{"compound": "monoclinic LaCu₃Ge", "space_group": "Cm", "method": "r2SCAN meta-GGA", "remark": "doubtful: it includes the strain energy of another functional's geometry", "formation energy [eV atom⁻¹]": -0.3}
{"compound": "monoclinic Ti₃TaNbC₄N", "space_group": "Cm", "method": "r2SCAN meta-GGA", "energy relative to competing phases [meV per atom]": 35, "cohesive energy per atom [eV atom⁻¹]": 7.43, "density of states at the Fermi level [per eV per atom]": 0.29}